DFT (PBEsol) gives Y3Ru2Pb [P4/mmm] a B_0 of 82 GPa.